{"compound": "NiCu3Al3", "space_group": "#160", "method": "r2SCAN", "V/N [Å3/atom]": 12.7}
{"compound": "Pt2GaB2", "space_group": "#4", "method": "r2SCAN", "volumetric mass density [g/cm³]": 13.04, "formation energy with respect to competing phases [meV/atom]": 92, "cohesive energy (E_coh) [eV per atom]": 5.60, "density of states at the Fermi level [per eV per atom]": 0.18}
{"compound": "wurtzite GaN", "space_group": "P63mc", "system": "C on N's site next to In on Ga's site", "method": "HSE06", "pairing energy (energy cost of separating the pair) for E_F at midgap [eV]": -0.05, "pairing energy (energy cost of separating the pair) for E_F at the CBM [eV]": -0.05, "pairing energy (energy cost of separating the pair) for neutral pair from neutral constituents [eV]": 0.18}
{"compound": "wurtzite InAs", "space_group": "#186", "system": "electrons in the conduction band", "method": "r2SCAN with spin–orbit coupling", "remark": "The undoped crystal's own electrons and holes change the coefficient by 10 μV/K or more up to 10¹⁸ per cm³ at 600 K and up to 10¹⁸ at 900 K, and the second set's often at heavier doping and lower temperature too. Those values hang on the gap, and on giving electrons and holes the same relaxation time. r2SCAN usually makes a gap too narrow. HSE06 gives these bands a gap of 0.36 eV", "maximum S²σ/τ at 600 K for abs(S) ≥ 100 μV/K [×10¹⁰ W/(m K² s)]": 1.4, "maximum S²σ/τ at 900 K for abs(S) ≥ 100 μV/K [×10¹⁰ W/(m K² s)]": 3.0}
{"compound": "Sr2CaP4", "space_group": "#43", "method": "r2SCAN with spin–orbit coupling", "remark": "The undoped crystal's own electrons and holes change the coefficient by 10 μV/K or more up to 10¹⁸ per cm³ at 900 K, and the second set's often at heavier doping and lower temperature too. Those values hang on the gap, and on giving electrons and holes the same relaxation time. r2SCAN usually makes a gap too narrow. HSE06 gives these bands a gap of 1.50 eV", "thermopower S (undoped, a direction, 600 K) [μV K⁻¹]": 212, "thermopower S (undoped, a direction, 900 K) [μV K⁻¹]": 174, "intrinsic S_bb(600 K) [μV K⁻¹]": -690, "intrinsic S_bb(900 K) [μV K⁻¹]": -512, "thermoelectric power of the undoped crystal parallel to the c axis at 600 K [μV K⁻¹]": -537, "thermoelectric power of the undoped crystal parallel to the c axis at 900 K [μV K⁻¹]": -385}
{"compound": "Y3Pt4Ge13", "space_group": "#9", "method": "r2SCAN", "V/N [Å3/atom]": 18.5}
{"compound": "SrRh2(P2O7)2(-112) slab", "space_group": "#2", "system": "terminated by O over half a layer of O and O, from the bulk band edges", "method": "r2SCAN", "VBM depth below vacuum [eV]": 6.77}
{"compound": "La2MgHfO6", "space_group": "P21/c", "method": "r2SCAN", "average on-site force constant of La [N/m]": 186, "average on-site force constant of Mg [N/m]": 162, "average on-site force constant of Hf [N/m]": 402, "average on-site force constant of O [N/m]": 166}
{"compound": "KCaSbCl6", "space_group": "P312", "method": "B3PW91", "theoretical smallest direct gap [eV]": 4.857}
{"compound": "Pt3Al2", "space_group": "#164", "method": "r2SCAN", "Im ε_inter at ħω = 0.5 eV": 73, "Im ε_inter at ħω = 0.75 eV": 36, "Im ε_inter at ħω = 1 eV": 21, "Im ε_inter at ħω = 1.25 eV": 19, "Im ε_inter at ħω = 1.5 eV": 20, "Im ε_inter at ħω = 2 eV": 17}
{"compound": "amorphous In80Hf20 oxide", "method": "r2SCAN+rVV10", "remark": "a learned potential made the glass; this method failed its lab check; its conductivities tend to be low", "Allen-Feldman thermal conductivity at room temperature [W/mK]": 0.784, "D_th at room temperature [mm²/s]": 0.317}
{"compound": "Zr2PtPd", "space_group": "#11", "system": "cell parameters taken from Zr2PtNi", "method": "PBEsol", "remark": "doubtful", "electronic density of states near the Fermi level (within about 0.2 eV) [states/eV per atom]": 0.517}
{"compound": "Hf2As2TeS", "space_group": "#44", "method": "r2SCAN", "Te 5s-band center vs. E_F (occupied states) [eV]": -11.49, "number of 5p electrons per tellurium atom in filled states": 4.2, "Te 5p-band center vs. E_F (occupied states) [eV]": -3.14, "number of 3p electrons per sulfur atom in filled states": 4.6, "S 3p-band center vs. E_F (occupied states) [eV]": -3.13}
{"compound": "rutile TiO2", "space_group": "P42/mnm", "system": "Mg on Ti's site next to interstitial H", "method": "HSE06", "remark": "sensitive to the host's soft mode", "pairing energy (energy cost of separating the pair) for E_F at midgap [eV]": 0.09, "pairing energy (energy cost of separating the pair) for Fermi level at the host's own trapped electron's level [eV]": -0.03, "pairing energy (energy cost of separating the pair) for neutral pair from neutral constituents [eV]": 2.74}
{"compound": "Y4SbSe3", "space_group": "I4/mmm", "method": "r2SCAN+rVV10", "shear modulus [GPa]": 40.8, "Young modulus [GPa]": 105, "Poisson ratio (ν)": 0.28, "volumetric mass density [g/cm³]": 5.88, "hydrostatic bulk modulus [GPa]": 79.8, "Ranganathan–Ostoja-Starzewski anisotropy index": 2.5}
{"compound": "CrFe7", "space_group": "#225", "method": "r2SCAN", "Cr local moment [Bohr magnetons]": -3.08}